First-principles data

We ran HSE12s on a ZrNbGa(1 0 0) slab [I4/mmm, #139] (3.8 Å slab) and found that its density of states within about 0.2 eV of the Fermi level is 1.116 states/eV per atom. When ZrNi2P2 [I4/mmm, #139] (under biaxial strain of -1% in the (100) plane) is calculated with r2SCAN+rVV10, the density of states within about 0.2 eV of the Fermi level is 0.294 states/eV per atom, the energy relative to the unstrained cell is 2.856 meV/atom and the mean in-plane stress, positive in tension is -3.774 GPa. When WPtCd [P4/nmm, #129] (under biaxial strain of +1.5% in the (001) plane) is calculated with DFT-HSE06, the density of states within about 0.2 eV of the Fermi level is 0.397 states/eV per atom, the energy relative to the unstrained cell is 9.717 meV/atom and the mean in-plane stress, positive in tension is 5.678 GPa. We ran WC on ordered Al0.5In0.5Sc [Cmcm, #63] and found that its density of states within about 0.2 eV of the Fermi level is 0.583 states/eV per atom. We ran mBEEF on Ta2NbB6 [P6/mmm, #191] and found that its density of states within about 0.2 eV of the Fermi level is 0.305 states/eV per atom. We ran DFT (LDA) on YScAsTe [R3m, #160] and found that its density of states within about 0.2 eV of the Fermi level is 0.557 states/eV per atom and its mean Fermi velocity is 3.433 10⁵ m/s. When HfSnS2Se2 [C2/m, #12] is calculated with DFT (LDA), the density of states within about 0.2 eV of the Fermi level is 0.185 states/eV per atom. When Cu3Zn2Al [Cmmm, #65] is calculated with vdW-DF-C09, the density of states within about 0.2 eV of the Fermi level is 0.194 states/eV per atom. When cubic perovskite BaRuO3 [Pm-3m, #221] is calculated with MS-B86bl, the density of states within about 0.2 eV of the Fermi level is 0.319 states/eV per atom, the spin polarisation near the Fermi level is -41.31 % and the largest spin moment on one atom is 1.368 μB. We ran DFT-PBEsol on TiPt2Se4Te2 [P-3m1, #164] (-1% axial strain in the [11-20] direction) and found that its density of states within about 0.2 eV of the Fermi level is 0.429 states/eV per atom and its largest spin moment on one atom is 0.000 μB. When beta-Sn [I41/amd] (+1% uniaxial strain along [001], other dimensions held) is calculated with DFT-PBEsol, the density of states within about 0.2 eV of the Fermi level is 0.472 states/eV per atom, the mean Fermi velocity is 12.62 10⁵ m/s, the energy relative to the unstrained cell is 0.720 meV/atom and the uniaxial stress, positive in tension is 0.888 GPa. When Mn2RuZnC [P4/mmm, #123] (in the unit cell of Mn2CoZnC) is calculated with SCAN, the density of states within about 0.2 eV of the Fermi level is 0.405 states/eV per atom, the spin polarisation near the Fermi level is -49.21 % and the largest spin moment on one atom is 3.260 μB.